## B₅PBi₂Sb₂ [I-4m2]
SCAN+rVV10 results
unit cell volume: 349.7 Å³
number of atoms in the cell: 20
volume per atom: 17.49 Å³